DFT results

Task: estimate the r2SCAN result for rhombohedral NiGaV3Se8 (R3m, no. 160).
Answer: S_vib(50 K) 44 J/(mol K), S_vib(100 K) 147 J/(mol K), S_vib(200 K) 318 J/(mol K), S_vib(298 K) 437 J/(mol K), S_vib(600 K) 655 J/(mol K) and S_vib(1000 K) 820 J/(mol K)

Task: estimate the r2SCAN result for Rh6SiB2 (Immm).
Answer: distance to the convex hull 66 meV atom⁻¹, E_coh per atom 5.92 eV per atom, total DOS at the Fermi energy 0.84 per eV per atom, band value of the electronic specific heat coefficient 17.73 mJ/(mol K²) and calculated density 10.44 g/cm3